Calculated properties

Crystal & Symmetry & Case & Method & Remark & Result \\
\hline
CoMoN$_3$ & R-3 & - & r²SCAN+rVV10 & - & energy of formation -0.04 eV/atom \\
Zr$_2$RuPd & P4/mmm & - & r²SCAN & metallic, and in good metals electrons carry most of the heat & bulk over shear modulus 3.74; longitudinal sound speed 5.02 km/s; transverse sound speed 2.23 km/s; mean sound speed 2.52 km/s; Debye temperature 286 K; minimum lattice thermal conductivity 0.77 W/(m K) \\
Cu$_2$CdGeTe$_2$Se$_2$ & C2 & germanium-site vacancy & r²SCAN+rVV10 with HSE06 band edges & further charges may be stable & unpaired electrons (charge +2) 0.00; unpaired electrons (charge 0) 0.00; unpaired electrons (charge -2) 2; unpaired electrons (charge -3) 1 \\
Hf3GeO8 & I-42m & gap: HSE06, wavelength: 589, thickness: 500 & r²SCAN with independent particles and HSE06's gap, at long wavelengths & - & long-wave refractive index by independent particles 2.05; long-wave birefringence by independent particles 0.063 \\
Ba$_3$CePu$_2$O$_9$ & P-3m1 & - & r²SCAN+U & - & energy above hull 43 meV/atom; density 7.56 g/cm³ \\
Li$_2$WO$_2$(OH)$_4$ & C2/m & - & HSE & - & theoretical least direct gap 4.18 eV \\
LaNiZnAl & R3m & - & r²SCAN & - & field gradient Vzz (La) -8.03 ×10²¹ V/m²; field gradient's asymmetry (La) 0.00; quadrupole coupling size (La) 40.0 MHz; highest NQR line (La) 8.57 MHz; field gradient Vzz (Ni) 7.88 ×10²¹ V/m²; field gradient's asymmetry (Ni) 0.00 \\
Zr$_3$Ag & Pm-3n & - & r²SCAN & - & interband ε2 (0.5 eV) 57; interband ε2 (0.75 eV) 48; interband ε2 (1 eV) 48; interband ε2 (1.25 eV) 42; interband ε2 (1.5 eV) 49; interband ε2 (2 eV) 22 \\
a-InGaZnO$_4$ & - & gallium-site thallium & HSE & this method failed its lab check; a learned potential made the glass; often metastable & standard deviation over sites of the transition level above valence band (0/-1) 0.38 eV; standard deviation over sites of the transition level above valence band (-1/-2) 0.35 eV; standard deviation over sites of the transition level above valence band (0/-2) 0.28 eV \\
Eu$_2$GeSe$_4$ & P2$_1$ & - & r²SCAN+rVV10 & - & electrons per atom (filled shells, Eu 5d) 1.3; electrons per atom (filled shells, Eu 4f) 6.9; band centre from the valence band top (filled shells, Eu 4f) -0.20 eV; electrons per atom (filled shells, Ge 4s) 1.3; band centre from the valence band top (filled shells, Ge 4s) -10.86 eV; electrons per atom (filled shells, Ge 4p) 2.2 \\
Fe6NiRh4Ga & I-4m2 & - & PBEsol+DMFT at 600 K with a fixed double counting & - & magnetic ions' share of the states at the poorer edge of the gap by DMFT, taken as 0 if there is no gap or a wide band sets it 0.00 %; mean lasting moment of the Fe atoms by DMFT 2.58 μB \\
Ba$_5$Sr$_2$Mg & Pmc2$_1$ & - & r²SCAN & - & electrons outside the atoms per formula unit 0.09 \\
ZnGa2Po4 & P-42m & - & r²SCAN+rVV10 & - & energy of formation -0.23 eV/atom \\
MgAl2GeN4 & I-42m & - & r²SCAN & - & highest phonon frequency 856 cm-1; highest longitudinal phonon frequency at gamma 856 cm-1; mean phonon frequency 489 cm-1; Debye temperature of the mean phonon frequency 939 K; widest phonon gap 34 cm-1; zero point energy 91.0 meV/atom \\
Rh3Pt4 & Immm & - & r²SCAN & - & interband ε2 (0.5 eV) 132; interband ε2 (0.75 eV) 73; interband ε2 (1 eV) 56; interband ε2 (1.25 eV) 44; interband ε2 (1.5 eV) 36; interband ε2 (2 eV) 25 \\
LaHfPd$_6$ & P4/mmm & - & r²SCAN & - & shear modulus 64 GPa; Young's modulus 167 GPa \\